Simulation summary

Crystal & Space group & Functional & Remark & Result \\
\hline
cubic ZrPbO$_3$ & Pm$\bar{3}$m & r2SCAN meta-GGA & - & cell volume (Z = 1) 71.97 Å³ \\
TiSe2 & Pbca & DFT (PBEsol) & - & unit cell volume (24 atoms) 465.2 Å³; volume per atom 19.38 Å³ \\
orthorhombic Mg$_3$B$_2$Se$_6$ & Pnnm & DFT (PBE) & - & unit cell volume 483.1 Å³; number of formula units Z 2 \\
hexagonal WTaSe$_4$ & P$\bar{6}$m2 & r2SCAN+D4 & - & unit cell volume 130.7 Å³; number of formula units Z 1 \\
Al2HfTe4 & P63/mmc & r2SCAN+rVV10 & - & unit-cell volume 415.4 Å³; number of formula units Z 2 \\
trigonal Al$_5$ScN$_5$ & P3m1 & r2SCAN meta-GGA & - & conventional cell volume 751.7 Å³; number of atoms in the cell 66; volume per atom 11.39 Å³ \\
Rb2PbBr2I2 & I4/mmm & r2SCAN meta-GGA & - & volume of the conventional unit cell (14 atoms) 643.6 Å³ \\
orthorhombic Ni$_4$PtPd$_2$Fe & Pmmm & HSE06 hybrid DFT & - & unit-cell volume (Z = 1) 105.8 Å³; volume per atom 13.22 Å³ \\
rutile-type PdF$_2$ & - & DFT (PBEsol) & - & cell volume V 80.76 Å³; number of atoms in the cell 6; volume per atom 13.46 Å³ \\
Zn$_{3}$TaVO$_{8}$ & Cmc2$_{1}$ & PET-OMAD-S (machine-learned potential) & - & cell volume 604.5 Å³; number of formula units Z 4 \\
K$_{3}$RbIn$_{2}$Sb$_{2}$ & Pm & HISS & - & unit-cell volume 304.6 Å³; number of formula units Z 1 \\
orthorhombic Al$_4$NiLa & Pmma & r2SCAN meta-GGA & - & unit cell volume 220.1 Å³; number of atoms in the cell 12; volume per atom 18.34 Å³ \\
CdZnO2 & R3m & SevenNet-l3i5+D3(BJ) (machine-learned potential) & - & unit-cell volume (hexagonal axes, 12 atoms) 171.8 Å³; volume per atom 14.32 Å³ \\
triclinic Al$_2$GaInN$_4$ & P1 & DFT (PBEsol) & - & conventional cell volume (16 atoms) 188.9 Å³ \\
cubic Li$_5$Na$_3$O$_4$ & P$\bar{4}$3m & DFT (PBEsol) & - & conventional cell volume 126.4 Å³; number of atoms in the cell 12 \\
orthorhombic TaTlF$_8$ & Amm2 & DFT-LDA & doubtful: it relaxed to a cell whose proportions differ from the given one's by over 8% & unit-cell volume (Z = 2) 248.8 Å³ \\